DFT results

Task: estimate the r2SCAN meta-GGA result for ScPd14Te [P4/mmm].
Answer: cell volume (16 atoms) 247.8 Å³

Q: What does r2SCAN meta-GGA give for CSi9 [Imm2]?
A: The cell volume V (20 atoms) is 356.3 Å³.

Q: What does r2SCAN meta-GGA give for In2Al2PAs3 [R3m]?
A: The cell volume V (hexagonal axes) is 598.4 Å³ and the number of formula units Z is 3.

Q: What does HSE06 hybrid DFT give for α-MoO3 [Pnma] (remark: it relaxed far from the starting structure)?
A: The unit cell volume (16 atoms) is 233.6 Å³ and the volume per atom is 14.60 Å³.

Q: What does HSE12s give for triiron silicide [I4/mmm] (remark: doubtful: it relaxed to a cell whose proportions differ from the given one's by over 8%)?
A: The cell volume (Z = 2) is 101.0 Å³ and the volume per atom is 12.63 Å³.

Q: What does r2SCAN meta-GGA give for RuNb2O5 [P21/m]?
A: The volume of the unit cell (32 atoms) is 449.0 Å³.

Task: estimate the GGA-PBE result for In2GaB2Sb5 [Imm2].
Answer: unit cell volume (Z = 2) 538.7 Å³ and volume per atom 26.93 Å³

Task: estimate the DFT-LDA result for CdMg3O4 [Pmm2].
Answer: cell volume 99.03 Å³ and number of formula units Z 1